Simulation summary

| crystal | space group | theory | result |
|---|---|---|---|
| SrHfO3 | P4/mbm, tetragonal | r²SCAN | unit cell volume 137.2 Å³; number of formula units Z 2 |
| Y2Zn2O5 | R-3m, rhombohedral | r²SCAN | unit cell volume (hexagonal axes) 371.8 Å³; number of formula units Z 3 |
| Zn3HgS4 | Amm2, orthorhombic | PET-OMAD-S (machine-learned potential) | unit cell volume (16 atoms) 347.3 Å³ |
| Bi2O3 | P-42_1c, tetragonal | GGA-PBEsol | unit cell volume (Z = 4) 335.0 Å³ |
| Ti2V6C4AsP3 | Cm, monoclinic | GGA-PBEsol | unit cell volume 361.3 Å³; number of formula units Z 2 |
| Ca2Bi3 | C2/m, monoclinic | GGA-PBEsol | unit cell volume 313.2 Å³; number of formula units Z 2 |
| Ga4PSb2As | Pm, monoclinic | PBEsol+D3(BJ) | unit cell volume 195.9 Å³; number of formula units Z 1; volume per atom 24.49 Å³ |
| Ca2Fe7O11 | C2/m, monoclinic | r2SCAN+U+rVV10 | unit cell volume (Z = 2) 422.4 Å³; volume per atom 10.56 Å³ |
| ZrTaSiN | R3m, rhombohedral | CHGNet 0.3.0 (machine-learned potential) | unit cell volume (hexagonal axes, Z = 3) 175.2 Å³ |
| CsRb2CdF5 | Immm | GGA-PBEsol | unit cell volume 372.4 Å³; number of formula units Z 2 |
| CsPN2 | Fd-3m, cubic | PET-MAD-S 1.6 (machine-learned potential) | unit cell volume 443.3 Å³; number of formula units Z 8 |
| YPd6Si | P4/mmm, tetragonal | r²SCAN | unit cell volume (Z = 1) 125.6 Å³ |
| WV3S4Se2Te2 | P3m1, trigonal | r2SCAN+D3(BJ) | unit cell volume (Z = 2) 482.0 Å³; volume per atom 20.08 Å³ |
| L12 Co3Pd | - | r²SCAN | unit cell volume 48.05 Å³; number of atoms in the cell 4 |
| SrSnC | P6_3/mmc, hexagonal | r²SCAN | unit cell volume 327.2 Å³; number of atoms in the cell 12 |
| Ca2PN3 | Cmc2_1, orthorhombic | vdW-DF3-opt2 | unit cell volume (Z = 4) 330.1 Å³ |
| Nb3V3Si2 | R32 | r²SCAN | unit cell volume (hexagonal axes, 24 atoms) 354.7 Å³ |
| Hf3PdCoCuAl3 | P-6, hexagonal | GGA-PBEsol | unit cell volume (9 atoms) 143.3 Å³ |
| Ti2PtAl3 | Cmmm | DFT-LDA | unit cell volume (Z = 2) 177.8 Å³; volume per atom 14.81 Å³ |
| Sr5CaHg4 | P4/mmm, tetragonal | PET-OMat-S (machine-learned potential) | unit cell volume 355.6 Å³; number of formula units Z 1 |
| scheelite-type ThGeO4 | - | r²SCAN | unit cell volume (Z = 4) 306.5 Å³; volume per atom 12.77 Å³ |
| Mg3MnTe4 | P-4m2 | r2SCAN+rVV10 | unit cell volume (8 atoms) 262.2 Å³ |
| Ga2NP | P3m1, trigonal | PBEsol+D3(BJ) | unit cell volume 124.6 Å³; number of formula units Z 2; volume per atom 15.57 Å³ |
| LuAg2MnO4 | C2/m | GGA-PBE | unit cell volume 226.3 Å³; number of atoms in the cell 16 |
| orthorhombic tridymite (SiO2) | C222_1, orthorhombic | TPSS | unit cell volume (Z = 8) 385.8 Å³ |
| Pt3Si4 | C2/m, monoclinic | r²SCAN | unit cell volume (Z = 2) 223.7 Å³; volume per atom 15.98 Å³ |
| Rb4HfBi2S | Pm, monoclinic | r2SCAN+rVV10 | unit cell volume 330.0 Å³; number of formula units Z 1 |
| wurtzite ZnSe | P63mc | GGA-PBE | unit cell volume 94.48 Å³; number of formula units Z 2 |
| Ti2N2O | Cmc21 | MACE-MPA-0 (machine-learned potential) | unit cell volume (20 atoms) 337.0 Å³ |
| InTlAl3Sb5 | Imm2 | PET-OMat-S (machine-learned potential) | unit cell volume (20 atoms) 660.8 Å³ |
| monoclinic LiVO3 | C2/c | r²SCAN | unit cell volume (40 atoms) 464.8 Å³ |
| BeB2O4 | P21/m | GGA-PBE | unit cell volume (Z = 2) 102.2 Å³; volume per atom 7.300 Å³ |